Calculations on the (110) surface of LaRhGe (space group I41md) (6.1 Å film) with HSE06 hybrid DFT (remark: doubtful: it includes the strain energy of another functional's geometry) yield a specific surface energy of 1.0 J m-2. Calculations on Cu2MnO4 (space group Fdd2) with r2SCAN+U yield a Neel temperature of 54 K, a T_ord (mean field) of 84 K, a Curie–Weiss temperature of -52 K, a magnon bandwidth of 47 meV, a maximum spin-wave velocity of 4.1 km s⁻¹ and a smallest spin wave velocity of 2.9 km s⁻¹. Calculations on dicobalt arsenide (Co2As) (space group Amm2) with r2SCAN meta-GGA yield a maximum spin moment within an atomic sphere of 1.62 μ_B. Calculations on K3ZnF6 (potassium zinc fluoride) (space group P-1) with DFT (PBEsol) yield a Voigt–Reuss–Hill shear modulus of 6.98 GPa, a Hill Young's modulus EH of 19.64 GPa, a polycrystalline Poisson's ratio ν (Hill average) of 0.407, an aggregate compressional wave velocity VP of 3.837 km s⁻¹, an isotropic aggregate VS of 1.522 km s⁻¹ and a Debye temperature from elastic wave velocities of 202.3 K.